{"compound": "AuPdNi₂", "space_group": "I4̄m2, tetragonal", "method": "PBEsol", "unit cell volume (Z = 2) [Å³]": 105.5, "volume per atom [Å³]": 13.18}